Computed values

| Formula | Space group | Case | Method | Volume [Å³/atom] |
|---|---|---|---|---|
| AlB2-type NbB2 | P6/mmm | +1% uniaxial strain along [0001] | DFT-r2SCAN | 9.3 |
| NaBC | P63/mmc | - | DFT-r2SCAN | 9.4 |